Formula & Space group & Method & Lowest optical phonon at Γ (negative if imaginary) by r2SCAN [cm⁻¹] & Highest phonon at Γ without the LO shift by r2SCAN [cm⁻¹] & Lowest phonon among the waves that double the cell (negative if imaginary) by r2SCAN [cm⁻¹] & Most imaginary phonon (negative, or 0 if there is none) by r2SCAN [cm⁻¹] & Top of the phonon spectrum by r2SCAN [cm⁻¹] & Mean phonon frequency by r2SCAN [cm⁻¹] \\
\hline
BeCN2 & I-4m2 & r2SCAN+rVV10, harmonic & 365 & 2153 & 57 & 0 & 2315 & 706 \\
LaRhPtGeSi & P4/nmm & r2SCAN, harmonic & 73 & 378 & 40 & 0 & 378 & 167 \\